Within r2SCAN+U, Zn2TaMoO6 in P21/m is found to have a calculated Eg^dir of 2.49 eV and a calculated band gap with SOC of 2.45 eV.
Within hybrid DFT (HSE06), Fr2CuBrCl3 in I4mm is found to have a calculated Eg^dir of 1.74 eV.
SrGeSe2 in Pmc21 was studied in hybrid DFT (HSE06), where its calculated Eg^dir equals 1.21 eV and its calculated band gap with SOC equals 1.08 eV.
La2BiF11 in Ibam was studied in hybrid DFT (HSE06), where its calculated Eg^dir equals 3.41 eV, its calculated band gap with SOC equals 3.44 eV and its calculated Eg^dir (with SOC) equals 3.44 eV.
Within hybrid DFT (HSE06), Cs2Ag2PaSe4 in C2/m is found to have a calculated Eg^dir of 2.01 eV.
Within hybrid DFT (HSE06), Sr2RhHfO6 in C2/m is found to have a calculated Eg^dir of 1.49 eV.
SrRh2(SeO3)4 in P2/m was studied in hybrid DFT (HSE06), where its calculated Eg^dir equals 3.32 eV and its calculated band gap with SOC equals 3.25 eV.
MnIn2SnO6 in R-3 was studied in hybrid DFT (HSE06), where its calculated Eg^dir equals 1.82 eV and its calculated band gap with SOC equals 1.79 eV.